DFT results

BaMgSn in P63/mmc by DFT (r2SCAN) => average volume per atom 35.4 Å3/atom
Ag2ZnSnTe4 in I-4, V_{Zn} defect by r2SCAN+rVV10 with HSE06 band edges => ε(0/-1) − E_v 0.04 eV, E_c − ε(0/-1) 0.84 eV, ε(-1/-2) − E_v 0.17 eV, E_c − ε(-1/-2) 0.71 eV
Zr6AgSb2 in P-62m by DFT (r2SCAN) => absorptive part of the interband relative permittivity at 0.5 eV 31, absorptive part of the interband relative permittivity at 0.75 eV 29, absorptive part of the interband relative permittivity at 1 eV 32, absorptive part of the interband relative permittivity at 1.25 eV 34, absorptive part of the interband relative permittivity at 1.5 eV 28, absorptive part of the interband relative permittivity at 2 eV 21
MgZrCo4 in F-43m by hybrid DFT (HSE06) => formation energy -0.20 eV/atom
Fe11Ge5 in P4/mmm by DFT (r2SCAN) => formation energy 0.04 eV/atom
Pb2Sb2S5 in Pnma by r2SCAN+rVV10 => rigidity modulus 15.9 GPa, Young's modulus 41.4 GPa, Poisson's ratio (μ) 0.31, calculated density 6.02 g/cm³, hydrostatic bulk modulus 33.6 GPa, elastic anisotropy (universal index) 0.53; vs experiment: Pb2Sb2S5 (phase not stated): density 5.62 g/cm³
Ba2ZnSbP(10-1) slab in P21/m, Sb termination above Ba, from the bulk band edges by r2SCAN+rVV10 => CBM depth below vacuum 2.56 eV
alpha-HgS, at 2 GPa by DFT (LDA) => directionally averaged hole effective mass (harmonic mean) 0.423 m_0